First-principles data

[r²SCAN+rVV10] LaHBrF (R-3m, #166): cell volume per atom = 19.1 Å^3/atom
[HISS] RbK2SbBr6 (R3, #146), Se_{Br} (site 2 of 2), sublattice concentration 1/18: theoretical largest spacing between adjacent energy levels near the Fermi level = 2.679 eV, theoretical electronic gap between occupied and empty levels = 1.115 eV, cell spin magnetic moment = 1 Bohr magnetons, maximum atom-resolved spin moment = 0.184 Bohr magnetons
[r2SCAN meta-GGA] ordered Sn0.5Ge2.5N4 (F-43m, #216): conduction-band effective mass = 0.18 m_0
[r²SCAN + SOC] BaSr3Ca2Mo2O12 (R3m, #160): valence-band spin splitting = 0.00 meV, spin-orbit-induced spin splitting in the conduction band = 0.00 meV
[r²SCAN+rVV10] Cd2P2Se6 (C2/c, #15): E_f = -0.36 eV per atom
[r²SCAN+rVV10 with HSE06 band edges] CdTe (110) on InF3 (01-12): band offset VBM(film) − VBM(substrate) = 5.11 eV, band offset CBM(film) − CBM(substrate) = -0.0383 eV
[DFT-LDA] Ag2Al (Cmcm): cell volume per atom = 15.6 Å^3/atom
[r²SCAN+rVV10 shifted to the HSE06 gap] C20H16N4O16Yb2 (P-1, #2): energy at which direct absorption first reaches 1 per micrometre = 3.38 eV, theoretical E_onset − Eg = 0.01 eV, energy at which direct absorption first reaches 10 per micrometre = 3.42 eV, direct contribution to the absorption coefficient at 589 nm = 0.00 per μm, theoretical maximum power conversion efficiency of a 0.5 μm thick solar cell from direct absorption = 1.7 %
[DFT (PBEsol)] MgTi3Fe4 (R-3m, #166): elastic stiffness constant C13 = 122.8 GPa, elastic stiffness constant C33 = 268.1 GPa, elastic stiffness constant C44 = 93.22 GPa, maximum atom-resolved spin moment = 0.579 Bohr magnetons, ν_VRH = 0.294, longitudinal sound speed in the polycrystalline material = 6.638 km s⁻¹
[r2SCAN meta-GGA] Ca2Zn5Sn (Cmcm, #63): density of states at the Fermi level = 0.49 per eV per atom
[r²SCAN+rVV10] Ca3TeSeS (P3m1): density = 3.72 g/cm³, ΔE vs. competing phases = 35 meV/atom, cohesive energy of the solid = 4.70 eV per atom
[r2SCAN meta-GGA] SrCa2Cu2Si2 (R-3m, #166): Cu 3d PDOS per atom integrated over occupied states = 9.8, mean energy of the filled copper 3d states measured from the Fermi level = -3.09 eV, Si 3p PDOS per atom integrated over occupied states = 4.0, mean energy of the filled silicon 3p states measured from the Fermi level = -2.08 eV
[OFR2] Cr3C2 (Cmcm, #63), In_{Cr} (site 1 of 2), sublattice concentration 1/18: DOS within ~0.4 eV of EF = 0.757 states/eV per atom
[r²SCAN+rVV10] MgMnFeS3 (R3m, #160): E_f = -1.07 eV per atom
[r²SCAN+U] Ac2MnInO6 (C2/m, #12): Ac 6d PDOS per atom integrated over occupied states = 1.1, normalized first moment of the occupied Ac 6d projected density of states about the VBM = -3.74 eV, Ac 5f PDOS per atom integrated over occupied states = 0.4, normalized first moment of the occupied Ac 5f projected density of states about the VBM = -3.45 eV, O 2p PDOS per atom integrated over occupied states = 4.9, normalized first moment of the occupied O 2p projected density of states about the VBM = -3.29 eV
[r2SCAN meta-GGA] NiTe2 (Pa-3) (remark: may be too low, without LO-TO splitting): frequency of the highest phonon mode = 176 cm^-1